At the r2SCAN+U level, trigonal IrNiSrO<sub>6</sub> in P312 shows an electron DOS effective mass of 9.1 m_e, an electron effective density of states (Nc) at 300 K of 6.9e+20 cm^-3, an energy separation to the next conduction band of the same spin of 0.04 eV, a hole mass of 27 m_e, a DOS effective mass m*<sub>DOS</sub> (holes) of 16 m_e and an effective density of states in the valence band at 300 K of 1.6e+21 cm^-3.